Simulation summary

Q: What does DFT-r2SCAN give for Zr₂Co₂YLi₃N₆ (space group Cm)?
A: The total moment μ_tot is 0.00 μB per formula unit.